Simulation summary

With r²SCAN, we obtain for a complex of W incorporated on the In sublattice and Sn incorporated on the Ga sublattice in IGZO (No. 10) (ordered alloy phase) (remark: Sn_Ga–W_In(+2) can rearrange into a lower defect) a binding energy (positive if they attract) (Sn_Ga(+1) + W_In(+1) → Sn_Ga–W_In(+2)) of -0.23 eV.
With PBE0, we obtain for a complex of a F self-interstitial and Y incorporated on the Ca sublattice in fluorite calcium fluoride a binding energy (positive if they attract) (Y_Ca(+1) + F_i(0) → Y_Ca–F_i(+1)) of 0.02 eV and a binding energy (positive if they attract) (Y_Ca(+1) + F_i(-1) → Y_Ca–F_i(0)) of 0.61 eV.
With HSE, we obtain for a complex of Mg incorporated on the Cu sublattice and Mg incorporated on the Cu sublattice in cuprite cuprous oxide (remark: the host may rearrange around Mg_Cu–Mg_Cu(0)) a binding energy (positive if they attract) (Fermi level at mid-gap) of 0.76 eV and a binding energy (positive if they attract) (between neutral defects) of 1.86 eV.
With HSE, we obtain for a complex of the Sn vacancy and F incorporated on the O sublattice in rutile tin dioxide (No. 136) (remark: the host may rearrange around F_O–v_Sn(0); F_O–v_Sn can rearrange into a lower defect; the host may rearrange around v_Sn(-1); v_Sn can rearrange into a lower defect) a binding energy (positive if they attract) (F_O(+1) + v_Sn(-1) → F_O–v_Sn(0)) of 1.86 eV.
Calculations on a complex of Be incorporated on the Ga sublattice and Be incorporated on the Ga sublattice in monoclinic gallium oxide with PBE0 yield a binding energy (positive if they attract) (Be_Ga(0) + Be_Ga(0) → Be_Ga–Be_Ga(0)) of 0.05 eV, a binding energy (positive if they attract) (Be_Ga(-1) + Be_Ga(0) → Be_Ga–Be_Ga(-1)) of 0.09 eV and a binding energy (positive if they attract) (Be_Ga(-1) + Be_Ga(-1) → Be_Ga–Be_Ga(-2)) of -0.31 eV.
With HSE, we obtain for C on O's site next to Si on Zr's site in monoclinic ZrO2 (P21/c) (remark: the host may rearrange around C_O–Si_Zr(+6); C_O–Si_Zr(+6) may not be converged; C_O(+6) may not be converged) a binding energy (positive if they attract) (Fermi level at the host's own trapped hole's level) of 1.45 eV.
Calculations on a complex of an interstitial F atom and substitutional Zn in c-silicon with HSE yield a binding energy (positive if they attract) (Zn_Si(0) + F_i(+1) → Zn_Si–F_i(+1)) of 1.07 eV, a binding energy (positive if they attract) (Zn_Si(-1) + F_i(+1) → Zn_Si–F_i(0)) of 1.32 eV and a binding energy (positive if they attract) (Zn_Si(-2) + F_i(+1) → Zn_Si–F_i(-1)) of 1.51 eV.
With PBE0, we obtain for a complex of the La vacancy and N incorporated on the O sublattice in hexagonal lanthanum oxide (remark: N_O(+4) may not be converged) a binding energy (positive if they attract) (N_O(+4) + v_La(-3) → N_O–v_La(+1)) of 3.52 eV.